{"formula": "CsFeO2", "sg": "#122", "xc": "r²SCAN+U fit to orders, Monte Carlo", "antiferromagnetic ordering temperature T_N by total-energy mapping [K]": 844}
{"formula": "FeCl3", "sg": "#167", "case": "transition: Néel", "experiment": "FeCl3 (R-3): Néel temperature 9 K (Mossbauer spectroscopy)", "xc": "r²SCAN+U fit to orders, Monte Carlo", "antiferromagnetic ordering temperature T_N by total-energy mapping [K]": 334}
{"formula": "LiFeF4", "sg": "#113", "case": "transition: Néel", "xc": "r²SCAN+U fit to orders, Monte Carlo", "antiferromagnetic ordering temperature T_N by total-energy mapping [K]": 95}
{"formula": "Li2Mn3O7", "sg": "#12", "case": "transition: Néel", "xc": "r²SCAN+U fit to orders, Monte Carlo", "antiferromagnetic ordering temperature T_N by total-energy mapping [K]": 83}